Calculated properties

barium strontium calcium sulfide Ba2SrCaS4 (space group P2/m), for T = 600 K
functional: r2SCAN+rVV10
median mean free path of heat-carrying phonons: 34 nm
median group velocity of heat-carrying phonons: 2.4 km s⁻¹
median relaxation time of heat-carrying phonons: 12 ps

strontium tin oxide Sr2Sn3O8 (space group P63mc), for T = 600 K
functional: r2SCAN meta-GGA
median mean free path of heat-carrying phonons: 17 nm
median group velocity of heat-carrying phonons: 2.4 km s⁻¹
median relaxation time of heat-carrying phonons: 6.5 ps

perovskite KMgF3, for T = 600 K
functional: r2SCAN meta-GGA
median mean free path of heat-carrying phonons: 2.0 nm
median group velocity of heat-carrying phonons: 3.2 km s⁻¹
median relaxation time of heat-carrying phonons: 0.70 ps

orthorhombic NdCoO3 (space group Pnma), at 600 K
functional: r2SCAN+U
median mean free path of heat-carrying phonons: 25 nm
median group velocity of heat-carrying phonons: 3.2 km s⁻¹
median relaxation time of heat-carrying phonons: 7.3 ps